According to r2SCAN+rVV10, Fm-3m SrS(100) deposited on Pnma LaYO$_{3}$(001) has a work of separation W$_{sep}$ of 0.762 J m-2, a minimum atom–atom distance between film and substrate of 2.42 Å and an interface dipole of -0.728 eV.